Calculated properties

1. Ba2Ca2Bi3 (Fdd2): r2SCAN+rVV10 unit cell volume 2073 Å³, number of formula units Z 8, volume per atom 37.02 Å³
2. Cs₂Ge₃Hf₂O₁₆Ta₂ (No. 35): r2SCANh unit cell volume 1104 Å³, number of atoms in the cell 50
3. B₄₂KMg₁₂Sc₁₂ (No. 189): r2SCAN+rVV10 unit cell volume (67 atoms) 791.3 Å³
4. HfIn₃Nb₂Ti₆ (No. 65): r2SCAN+D3(BJ) unit cell volume 439.0 Å³, number of atoms in the cell 24
5. Co₃Mg₂Si (No. 194): r2SCAN meta-GGA unit cell volume 158.6 Å³, number of formula units Z 2
6. GeO₄Rb₂Zn (No. 7): r2SCAN meta-GGA unit cell volume (Z = 2) 264.6 Å³
7. Ga₃InSb₄ (No. 215): RPBE unit cell volume (8 atoms) 265.9 Å³
8. BaCmCl₅ (No. 15): r2SCAN+rVV10 unit cell volume (28 atoms) 728.6 Å³
9. Co₇Mo (No. 187): PET-OMat-S (machine-learned potential) unit cell volume 89.25 Å³, number of atoms in the cell 8
10. Cd₅OS₄ (No. 82): HSE06 hybrid DFT unit cell volume 465.0 Å³, number of atoms in the cell 20
11. LN-type O₃SnZn: GGA-PBEsol unit cell volume (hexagonal axes) 339.5 Å³, number of formula units Z 6
12. BiCaRh (No. 62): r2SCAN meta-GGA unit cell volume 277.4 Å³, number of formula units Z 4
13. InO₃Sc (No. 161): SevenNet-l3i5+D3(BJ) (machine-learned potential) unit cell volume (hexagonal axes) 371.1 Å³, number of atoms in the cell 30, volume per atom 12.37 Å³
14. CHf₄O (No. 14): r2SCAN meta-GGA unit cell volume 188.5 Å³, number of formula units Z 2
15. Cu₂MgS₂SeSiTe (No. 8): HSE06 hybrid DFT unit cell volume 347.5 Å³, number of formula units Z 2
16. As₂BaP (No. 12): PET-OMat-S (machine-learned potential) unit cell volume 443.4 Å³, number of atoms in the cell 16
17. MoNb₂Ru (No. 47): GGA-PBEsol unit cell volume 63.21 Å³, number of atoms in the cell 4
18. AlMo₂NaO₈ (No. 15): r2SCAN meta-GGA unit cell volume (Z = 4) 672.0 Å³
19. Na2Zn2Si2O7 (Ama2): r2SCAN meta-GGA unit cell volume (52 atoms) 638.6 Å³
20. AlNb₃O₆ (No. 160): r2SCAN meta-GGA unit cell volume (hexagonal axes) 1784 Å³, number of atoms in the cell 150
21. AlAs₂Na₃ (No. 72): r2SCAN meta-GGA unit cell volume (24 atoms) 577.9 Å³
22. Al3PAs2 (Imm2): r2SCAN meta-GGA unit cell volume (12 atoms) 264.4 Å³
23. zincblende AlP: PET-OMat-S+D3(BJ) (machine-learned potential) unit cell volume (8 atoms) 162.1 Å³
24. Au₄LaPb₃ (No. 123): GGA-PBEsol unit cell volume (Z = 1) 198.5 Å³